Computed values

Compound  Space group  Theory  Isochoric heat capacity CV at T = 50 K [J/(mol K)]  Isochoric heat capacity CV at T = 100 K [J/(mol K)]  Isochoric heat capacity CV at T = 200 K [J/(mol K)]  Isochoric heat capacity CV at T = 298 K [J/(mol K)]  Isochoric heat capacity CV at T = 600 K [J/(mol K)]  Isochoric heat capacity CV at T = 1000 K [J/(mol K)]
post-perovskite CaSnO3  -  DFT (r2SCAN)  10.5  36.0  77.0  97.5  116.5  121.5
BiAsTeSe2  R3m, rhombohedral  r2SCAN+rVV10  64.0  101.5  118.0  121.5  124.0  124.5
La3BiO7  Cmcm, orthorhombic  DFT (r2SCAN)  53  118  196  231  262  270
ScHf5N6  C2/m  DFT (r2SCAN)  44  107  190  236  281  293
ZnMnGa4Se8  P-4, tetragonal  r2SCAN+rVV10  115  225  307  329  344  347
Rb4ThO4  C2/m  DFT (r2SCAN)  76.5  135.0  188.1  206.1  219.6  222.3
Li4P2S6  P-3m1, trigonal  DFT (r2SCAN)  41  126  218  254  287  294
BaBi2Ga2O7  C2, monoclinic  DFT (r2SCAN)  73  133  202  240  281  292
AgBiSnS3  P21/m  r2SCAN+rVV10  66.0  108.6  136.2  143.4  148.2  148.8
K3Pt2O4  Cmcm  DFT (r2SCAN)  57.6  112.5  165.6  190.8  214.2  220.5
Sr4Zr3TiO12  P-1, triclinic  DFT (r2SCAN)  80  196  340  408  472  488
alpha-MnTe2O5  -  r2SCAN+U  36.0  77.6  129.6  157.6  186.4  194.4
AgMgRhF6  P-31c, trigonal  DFT (r2SCAN)  43.2  90.9  156.6  187.2  213.3  220.5
Na5Hf2F13  C2/m, monoclinic  DFT (r2SCAN)  88  220  370  430  480  492
Tm2Cu(SO4)2(TeO3)2  P-1  DFT (r2SCAN)  74  176  298  370  464  500
Ca4Si2O7F2  P21/c, monoclinic  DFT (r2SCAN)  38  118  225  278  339  360